Simulation summary

According to r2SCAN, Hf2Nb3Ge4 in P21/c, monoclinic has a Hf 5d electron count per atom (filled states) of 3.1, a Hf 5d-band center vs. E_F (occupied states) of -2.86 eV, a Nb 4d electron count per atom (filled states) of 4.4, a Nb 4d-band center vs. E_F (occupied states) of -2.84 eV, a Ge 4s electron count per atom (filled states) of 1.2 and a Ge 4s-band center vs. E_F (occupied states) of -9.93 eV.
At the r2SCAN level, SrIr2Zn5 in Immm shows an Ir 5d electron count per atom (filled states) of 8.7, an Ir 5d-band center vs. E_F (occupied states) of -2.40 eV, a Zn 3d electron count per atom (filled states) of 10 and a Zn 3d-band center vs. E_F (occupied states) of -7.18 eV.